Calculations on Na2In2SnSe6 in C2/m, No. 12 with r2SCAN+rVV10 yield an energy above hull of 9 meV/atom, a cohesive energy of 3.32 eV/atom, a density of 5.15 g/cm³ and a formation energy with spin-orbit coupling of -0.847 eV/atom.